{"compound": "Cl2Ni7O18Te6", "space_group": "R-3", "method": "r²SCAN+U", "shortest Te–O distance [Å]": 1.84, "shortest Ni–O distance [Å]": 1.99, "shortest Ni–Cl distance [Å]": 2.48}
{"compound": "BaFe2O4", "space_group": "Cmc21", "method": "r²SCAN", "formation enthalpy [eV per atom]": -2.18}
{"compound": "SSn4Te3", "space_group": "Pmn21", "method": "r²SCAN+rVV10", "shortest Sn–S distance [Å]": 2.65, "shortest Sn–Te distance [Å]": 3.07}
{"compound": "PaSb2", "space_group": "P4/nmm", "method": "r²SCAN+rVV10", "electron occupation of the 6d subshell per protactinium atom": 3.1, "electron occupation of the 5f subshell per protactinium atom": 1.7, "centre of gravity of the occupied Pa 5f states with respect to the Fermi energy [eV]": -1.19, "electron occupation of the 5s subshell per antimony atom": 1.5, "centre of gravity of the occupied Sb 5s states with respect to the Fermi energy [eV]": -9.48, "electron occupation of the 5p subshell per antimony atom": 3.2}
{"compound": "C in place of Ge at the interface of NiGe(212) on Ge(001)", "system": "1.55×10¹⁴ per cm²", "method": "r²SCAN", "remark": "another sort of site lies lower; the contact is strongly strained; a lone dopant may differ; an idealized interface; this method failed its lab check", "total energy with the impurity replacing Ge in the interior of Ge minus that with it at the main interface site [eV]": 0.55, "relative energy (Ge site in the 7th atomic layer of Ge vs. main interface site) [eV]": 0.46, "E(Ge site, 3rd atomic layer of Ge) − E(main interface site) [eV]": 0.26, "energy of the substitutional solute in the first atomic layer on the Ge side, relative to the primary interface site [eV]": 0.46, "energy change on moving the impurity from the main interface site to the Ge site in the second atomic layer of NiGe [eV]": 0.00, "substitutional impurity energy on the germanium site in the bulk region of NiGe, referenced to the principal interface site [eV]": 0.89}
{"compound": "LaRhSn2(150) surface", "space_group": "Cmcm", "system": "2 Rh termination above Sn", "method": "r²SCAN", "γ_surf [J/m²]": 0.85}
{"compound": "Ca2CuInRh", "space_group": "Imm2", "method": "r²SCAN", "abs(CQ) for In [MHz]": 300, "frequency of the uppermost In NQR line [MHz]": 49.4}
{"compound": "InNTi2", "space_group": "P63/mmc", "method": "HSE06", "remark": "without LO-TO splitting", "maximum zone-center phonon frequency (no LO-TO splitting) [cm⁻¹]": 591}
{"compound": "glassy germanium-tellurium-sulfur (34 at.% Ge, 50 at.% Te and 16 at.% S)", "method": "r²SCAN+rVV10", "remark": "a learned potential made the glass", "volumetric mass density [g/cc]": 4.902, "elastic modulus [GPa]": 22.209, "⟨CN⟩": 2.713, "bond length (mean) [Å]": 2.558, "E_form [eV per atom]": -0.016}
{"compound": "PdCu2", "space_group": "I4/mmm", "method": "r²SCAN", "maximum ρλ over the transport axes [×10⁻¹⁶ Ω m²]": 10.7}
{"compound": "IrNi7(111) surface", "space_group": "Fm-3m", "system": "Ni3Ir termination above 4 Ni", "method": "r²SCAN", "vacuum work function [eV]": 5.08}
{"compound": "Ba8In8O19", "space_group": "Cm", "method": "r²SCAN", "remark": "signs depend on the cell's orientation", "ionic contribution to the electro-optic coefficient r13 [pm/V]": -1.23, "ionic contribution to the electro-optic coefficient r33 [pm/V]": -1.39, "ionic contribution to the electro-optic coefficient r51 [pm/V]": -1.22, "ionic contribution to the electro-optic coefficient r21 [pm/V]": 1.23, "ionic contribution to the electro-optic coefficient r31 [pm/V]": -1.20, "ionic contribution to the electro-optic coefficient r23 [pm/V]": 1.03}
{"compound": "CsLi2Sb(0001) surface", "space_group": "P-3m1", "method": "r²SCAN+rVV10", "γ_surf [J/m²]": 0.07}
{"compound": "AlRb2Sb2Tl", "space_group": "Ibam", "method": "r²SCAN+rVV10", "formation energy relative to the convex hull [meV atom⁻¹]": 30, "E_coh per atom [eV per atom]": 2.65, "ρ_calc [g/cc]": 4.99, "formation energy E_f calculated with spin–orbit coupling (SOC) [eV per atom]": -0.419}
{"compound": "CsO4RbRe", "space_group": "I-4", "method": "r²SCAN+rVV10", "magnitude of ms(Re) with SOC [μB]": 0.27}
{"compound": "AsLa4RhTe2", "space_group": "P2/m", "method": "r²SCAN+rVV10", "La-5d N(EF) per eV per La atom": 1.03, "La-4f N(EF) per eV per La atom": 0.094, "Rh-4d N(EF) per eV per Rh atom": 0.28, "As-4s N(EF) per eV per As atom": 0.003, "As-4p N(EF) per eV per As atom": 0.11, "Te-5s N(EF) per eV per Te atom": 0.009}